Simulation summary

compound, space group, method, result
Ca2SbF, "Pmmn, no. 59", PET-MAD-S 1.6 (machine-learned potential), unit cell volume 203.8 Å³; number of atoms in the cell 8
LaIrGe, "P4/nmm, no. 129", DFT-HSE06, conventional cell volume (Z = 2) 134.4 Å³